Simulation summary

hybrid DFT (HSE06) predicts that interstitial O in amorphous Y2O3 (remark: this method failed its lab check; a learned potential made the glass; the carrier often lies away from the defect) has a σ[ε(+1/0)] over sites, level referenced to the VBM of 0.33 eV.